Computed values

[r2SCAN] Ti₂CrPd (No. 123): free-carrier plasma energy without interband screening = 4.40 eV, minimum unscreened ħω_p over polarizations = 3.29 eV, lowest bulk plasmon energy = 11.33 eV, percentage of solar radiation absorbed by an opaque slab = 41 %, daylight transmittance of a 10 nm film = 21 %, width of the energy range where the principal components of Re ε differ in sign = 0.00 eV
[TASK] MgLaCu2 (P63/mmc): calculated band-gap energy = 0.00 eV
[r²SCAN+rVV10] La2Te4SeS (Amm2), at 300 K: median phonon group velocity (heat-carrying modes, κ_max direction) = 1.6 km s⁻¹, median τ of heat-carrying phonons along the κ_max direction = 5.6 ps
[r2SCAN] AuPO₄ (No. 15), at T = 300 K: 50% quantile of the κL-weighted phonon frequency distribution = 48 cm⁻¹, 90% quantile of the κL-weighted phonon frequency distribution = 139 cm⁻¹
[rev-vdW-DF2] Hf₃ZrS₇Se (No. 156): volume per atom = 22.4 A^3/atom
[r2SCAN] Ni2RuRh2 (P-3m1): volume-normalized absorption cross section of a small nanosphere in water (400–700 nm) = 7.2 μm²/μm³, volume-normalized absorption cross section of a small nanosphere in water (700–1350 nm) = 1.6 μm²/μm³
[HSE06+SOC] Ag2CuAsO4 (P1): Seebeck coefficient S of the undoped material in its most conductive direction at 600 K = -740 uV/K, Seebeck coefficient S of the undoped material in its most conductive direction at 900 K = -528 uV/K, zero-doping Seebeck coefficient at 600 K in the second most conductive principal direction = -539 uV/K, zero-doping Seebeck coefficient at 900 K in the second most conductive principal direction = -404 uV/K, Seebeck coefficient α without doping (third most conductive axis, T = 600 K) = -764 uV/K, Seebeck coefficient α without doping (third most conductive axis, T = 900 K) = -546 uV/K
[HSE06, on PBEsol's cells] LuSc₃C₃ (No. 161): HSE06 band gap volume deformation potential = 3.92 eV, HSE06 gap pressure coefficient ∂Eg/∂p = -33.6 meV per GPa
[r²SCAN with HSE06 band edges] Li₈TaNb₇O₂₄ (No. 146), magnesium substituting for lithium, 9b position, fractional coordinates 0.17, 0.83, 0.33 (remark: further charges may be stable): number of unpaired electrons (q = +1) = 0.00, number of unpaired electrons (q = 0) = 1
[r2SCAN] Zr₂Au₆Zn (No. 12): elastic modulus c46 = 4.0 GPa
[r²SCAN+U] RbCuCrF6 (C2): volume per atom = 15.0 A^3/atom
[r2SCAN] Y₂Ni₂Au (No. 65): EFG tensor eigenvalue Vzz for Y = 4.18 ×10²¹ V/m², asymmetry parameter η of the Y EFG tensor = 0.90, EFG tensor eigenvalue Vzz for Ni = 4.69 ×10²¹ V/m², asymmetry parameter η of the Ni EFG tensor = 0.69, Ni quadrupolar coupling constant CQ (absolute value) = 18.4 MHz, highest-frequency Ni NQR line = 9.89 MHz